## Tl₆PdO₃ (thallium palladium oxide) (space group P3̄1m, no. 162)
HSE results
magnetic moment: 0.00 μB per formula unit